First-principles data

cubic Cs2BaCaH6 in Fm-3m by r²SCAN => V/N 23 Å^3/atom
orthorhombic K3Mg2Br7 in Cmmm by r2SCAN+rVV10 => distance to the convex hull 68 meV per atom, cohesion energy 3.19 eV per atom, D_calc 3.30 g/cm³
tetragonal Cu2MgMnS4 in I-42m, temp. 300 K by r²SCAN (remark: metallic, and in good metals electrons carry most of the heat; the lattice part leaves out scattering by electrons, so may be too high) => lattice thermal conductivity along the a axis 8.9 W/m·K, lattice thermal conductivity κl in the b direction 8.9 W/m·K, lattice thermal conductivity along the c axis 7.6 W/m·K
orthorhombic TaGe in Pnma by PBEsol with the coupling to phonons => electronic specific heat coefficient γ 8.14 mJ/(mol K²)
cubic SrHfIrAl in F-43m by PET-OMat-S (machine-learned potential) => formation enthalpy -0.1 eV per atom
monoclinic YCoF5 in C2/c by r2SCAN+U => C44 36.5 GPa, C55 64.5 GPa, C66 19.9 GPa, C15 67.7 GPa, C25 -21.4 GPa, C35 -20.4 GPa
amorphous La40O60, Cr_La center by HSE (remark: this method missed its lab check; a learned potential made the glass) => standard deviation over sites of the vertical charge transition level above the VBM, charge -1 to 0 0.17 eV
α-Hg2MoO4 by r2SCAN+rVV10 and r2SCAN => αe 1.95, electron-polaron binding energy Eb 78 meV, polaronic electron mass 0.93 m0, hole Fröhlich parameter αh 1.63, polaron binding energy for holes 68 meV, hole effective mass including the polaron correction 0.86 m0